DFT results

crystal  symmetry  case  theory  remark  result
BiSb7Te12  C2/m  interstitial H, in the growth that favours it most  r2SCAN+rVV10 with HSE06 band edges  -  formation energy with the Fermi level at midgap 1.75 eV
Na₂CaZrSi₂O₇F₂  P2₁/c  V_Si, at (0.35, 0.62, 0.83), Wyckoff 4e, for the growth condition that minimizes the defect's E_f  r2SCAN with HSE06 band edges  further charges may be stable  formation energy with the Fermi level at midgap 5.09 eV
AuNbSe2  P63/mmc  -  r²SCAN  -  colour parameter L* 64; CIELAB a* 6; CIE 1976 b* coordinate -4; CIELAB chroma 7
BaMgMoF₇  P2₁/c  -  r2SCAN+U  -  me*[100] 49 mₑ
Hf₂Zr₂CuAu  P4/mmm  -  r²SCAN  -  formation energy from the elements -0.29 eV/atom
CsAgPuSe₃  Cmcm  -  r2SCAN+rVV10  -  electron DOS effective mass 7.3 mₑ; conduction band effective density of states Nc at room temperature 5e+20 cm⁻³; E(next same-spin CB) − E(lowest CB) 0.00 eV; effective mass of holes 1.9 mₑ; density of states effective mass of holes 3.0 mₑ; valence-band effective DOS at room temperature 1.3e+20 cm⁻³
In₀.₃₁₂₅Al₀.₆₂₅Ga₀.₀₆₂₅P/In₀.₁₂₅Al₀.₆₈₇₅Ga₀.₁₈₇₅As interface on a (001) GaAs substrate  -  -  HSE06 + spin-orbit coupling  -  conduction band offset ΔEc (positive if lower in In₀.₃₁₂₅Al₀.₆₂₅Ga₀.₀₆₂₅P) 0.232 eV; valence band offset ΔEv (positive if lower in In₀.₁₂₅Al₀.₆₈₇₅Ga₀.₁₈₇₅As) -0.461 eV; calculated bandgap of In₀.₃₁₂₅Al₀.₆₂₅Ga₀.₀₆₂₅P 2.099 eV; calculated bandgap of In₀.₁₂₅Al₀.₆₈₇₅Ga₀.₁₈₇₅As 1.870 eV
(NH₄)₂Fe(SO₄)₂·6H₂O  P2₁/c  -  r2SCAN+U+rVV10  -  EFG Vzz (S) -1.28 ×10²¹ V/m²; sulfur electric field gradient (EFG) asymmetry parameter 0.24; magnitude of the S quadrupole coupling constant 2.14 MHz; highest pure quadrupole resonance frequency of sulfur 1.08 MHz